DFT results

| Formula | Symmetry | Method | Bulk modulus B_0 [GPa] |
|---|---|---|---|
| HfYN2 | R-3m | DFT (r2SCAN) | 223 |